[PBEsol] tetragonal Yb₂Sc₂O [P4/mmm], at p = 8 GPa: density of states N(E) averaged over approximately EF ± 0.2 eV = 1.110 states/eV per atom
[r2SCAN+rVV10] tetragonal LaRhNiGa₂ [P4/nmm]: density of states N(E) averaged over approximately EF ± 0.2 eV = 0.514 states/eV per atom
[PBEsol] rhombohedral Fe₂CoPd₃Ni₂ [R3m], at p = 3 GPa: density of states N(E) averaged over approximately EF ± 0.2 eV = 0.992 states/eV per atom, spin polarisation in the vicinity of the Fermi level = -58.33 %, largest atomic spin magnetic moment = 2.802 Bohr magnetons
[HSE06] tetragonal Mg₂PdH₄ [I4/mmm]: density of states N(E) averaged over approximately EF ± 0.2 eV = 0.083 states/eV per atom, G_VRH = 36.03 GPa, VRH Young's modulus = 92.66 GPa, C11 = 111.4 GPa, C12 = 76.82 GPa, C13 = 23.75 GPa